Simulation summary

Ba2Au2Ge (Cmcm); DFT (r2SCAN); total spin moment 0.00 μB/formula unit